First-principles data

When Cu₃(P₂O₇)₂ [P1̄] is calculated with r2SCAN meta-GGA, the electron effective mass is 6.10 m_0.
We ran r2SCAN meta-GGA on BaAu₃P [Cmcm] and found that its mean net atomic charge of Ba from Bader analysis is 1.39 e, its mean net atomic charge of Au from Bader analysis is -0.37 e and its mean net atomic charge of P from Bader analysis is -0.29 e.
When LuScO₂ [R3̄m] is calculated with r2SCAN meta-GGA, the absorption cross section per unit volume of a small sphere in water from 400 to 700 nm is 37 μm²/μm³ and the absorption cross section per unit volume of a small sphere in water from 700 to 1350 nm is 6.5 μm²/μm³.
When CsLuGeS₃ [P2₁/m] is calculated with r²SCAN+rVV10, the mh* (∥ b) is 0.43 m_0 and the mh* along [101] is 1.3 m_0.
When Ta₃Te₄ [C2/m] is calculated with r2SCAN meta-GGA, the nearest-neighbour Ta–Te distance is 2.75 Å.
When BaCuO₂ (barium cuprate) [Cmmm] is calculated with r2SCAN meta-GGA, the calculated band gap is 0.0 eV.
We ran r2SCAN meta-GGA on Sc2MnPt3Si4 [P-4m2] and found that its electronic DOS at the Fermi energy is 0.34 per eV per atom.
When PdSeO₃ (palladium selenite) [Pnma] (calculated at 600 K) is calculated with r2SCAN meta-GGA, the intragrain lattice thermal conductivity along a for a grain size of 100 nm is 2.0 W m-1 K-1, the single-grain lattice thermal conductivity κl (b axis, 100 nm grain) is 4.3 W m-1 K-1 and the c-axis lattice thermal conductivity of a single 100 nm grain is 1.2 W m-1 K-1.